Calculated properties

## Y2Rh4SnGe3 (space group P-4m2)
r2SCAN results
energy above hull (E_hull): 55 meV per atom
E_coh: 5.35 eV per atom
density of states at the Fermi level: 0.50 per eV per atom
unenhanced Sommerfeld coefficient γ: 11.7 mJ/(mol K²)
D_calc: 8.43 g/cc
formation energy E_f calculated with spin–orbit coupling (SOC): -0.859 eV per atom

## cubic U4CoGa12 (space group Im-3m)
r2SCAN results
energy above hull (E_hull): 0.0 meV per atom
E_coh: 3.98 eV per atom
density of states at the Fermi level: 0.27 per eV per atom
unenhanced Sommerfeld coefficient γ: 10.7 mJ/(mol K²)
D_calc: 9.81 g/cc
formation energy E_f calculated with spin–orbit coupling (SOC): -0.407 eV per atom

## monoclinic La5RuAg (space group C2/c)
r2SCAN results
energy above hull (E_hull): 104 meV per atom
E_coh: 4.26 eV per atom
density of states at the Fermi level: 0.91 per eV per atom
unenhanced Sommerfeld coefficient γ: 15.05 mJ/(mol K²)
D_calc: 6.86 g/cc

## orthorhombic LaYCuSi3 (space group Fmmm)
r2SCAN results
energy above hull (E_hull): 8 meV per atom
E_coh: 5.12 eV per atom
density of states at the Fermi level: 0.29 per eV per atom
unenhanced Sommerfeld coefficient γ: 4.14 mJ/(mol K²)
D_calc: 5.17 g/cc